{"compound": "mercury selenide HgSe", "space_group": "P3_221", "method": "r2SCAN meta-GGA", "unit cell volume [Å³]": 167.1, "number of formula units Z": 3, "volume per atom [Å³]": 27.85}
{"compound": "Fe2NiSn intermetallic", "space_group": "Ama2", "method": "DFT (PBE)", "unit cell volume [Å³]": 219.7, "number of atoms in the cell": 16}